Computed values

wurtzite MgS by r²SCAN -> volume of the conventional unit cell 90.30 Å³, number of formula units Z 2, volume per atom 22.57 Å³
HfTa5Ru6 (Cmmm) by r²SCAN -> volume of the conventional unit cell (24 atoms) 383.0 Å³, volume per atom 15.96 Å³
TaLi2SbO6 (P-1) by r²SCAN -> volume of the conventional unit cell (Z = 2) 232.6 Å³, volume per atom 11.63 Å³
Au5CuSi (P4/mmm) by r²SCAN -> volume of the conventional unit cell 118.3 Å³, number of formula units Z 1
BaTa2O6 (P-31m) by r²SCAN -> volume of the conventional unit cell (Z = 1) 141.0 Å³
Ti3MoWAl (I4/mmm) by optB86b-vdW -> volume of the conventional unit cell 381.5 Å³, number of formula units Z 4
BiIn (Fm-3m) by GGA-PBE -> volume of the conventional unit cell 256.2 Å³, number of atoms in the cell 8
SrIn2Bi (Pmmn) by r2SCAN+SOC -> volume of the conventional unit cell 256.6 Å³, number of formula units Z 2
Lu2ZrO5 (C2/c) by r²SCAN -> volume of the conventional unit cell 441.6 Å³, number of atoms in the cell 32
D024 Pd3Zr (P6_3/mmc) by MS2 -> volume of the conventional unit cell (Z = 4) 252.3 Å³
Re2C (P6_3/mmc) by r²SCAN -> volume of the conventional unit cell 69.06 Å³, number of atoms in the cell 6
tetragonal ZrO2 by rigid-ion Morse (force field) (remark: doubtful) -> volume of the conventional unit cell 66.04 Å³, number of atoms in the cell 6
Mo2Br7Cl (Cm) by rVV10 -> volume of the conventional unit cell 541.6 Å³, number of formula units Z 2, volume per atom 27.08 Å³
Co2CeSi2 (I4/mmm) by GGA-PBE -> volume of the conventional unit cell 151.7 Å³, number of atoms in the cell 10
Zr3Ti2Al3 (C2) by EAM (force field) -> volume of the conventional unit cell 319.4 Å³, number of formula units Z 2, volume per atom 19.96 Å³
MgAl8O18N2 (P-3) by r2SCAN+rVV10 -> volume of the conventional unit cell 279.3 Å³, number of formula units Z 1
Ta4Cu3PtAl8 (Immm) by PET-OMat-S (machine-learned potential) -> volume of the conventional unit cell (Z = 2) 501.6 Å³, volume per atom 15.68 Å³
CuAu-I-type MnPt by DFT-LDA (remark: not the ground state; doubtful: it relaxed to a cell whose proportions differ from the given one's by over 8%) -> volume of the conventional unit cell 25.55 Å³, number of formula units Z 1
Sn2TiO4 (P42/mbc) by B3LYP -> volume of the conventional unit cell (28 atoms) 450.7 Å³
Si2CSn (Fmm2) by rev-vdW-DF2 -> volume of the conventional unit cell 306.4 Å³, number of formula units Z 4
Bi2FeGaO6 (Cm) by r2SCAN+U -> volume of the conventional unit cell (20 atoms) 266.4 Å³, volume per atom 13.32 Å³
AuRb2Cs2Br3 (Cmmm) by BEEF-vdW -> volume of the conventional unit cell (16 atoms) 786.5 Å³
SnAg2Au (P-6m2) by r²SCAN -> volume of the conventional unit cell 77.98 Å³, number of formula units Z 1
NaBrO3 (P2_13) by GGA-PBE -> volume of the conventional unit cell 318.6 Å³, number of atoms in the cell 20